Formula, Space group, Case, Functional, "Percentage of magnetic-ion-derived states at the poorer edge of the DMFT gap E_g, reported as 0 if E_g is zero or set by a wide band [%]"
MnRu3, P6_3/mmc, "double counting: fixed, bands: pbesol, kelvin: 300", PBEsol+DMFT at 300 K with a fixed double counting, 0.00
Mn3Fe2SiC, Fd-3m, "j: 0.68, double counting: fixed, bands: r2scan, kelvin: 600", r2SCAN+DMFT at 600 K with J = 0.68 eV and a fixed double counting, 0.00
MnNi3Ge2, P6_3/mmc, -, r2SCAN+DMFT at 600 K with a fixed double counting, 0.00
Ta5Mo11, Pm, -, r2SCAN+DMFT at 600 K with a fixed double counting, 0.00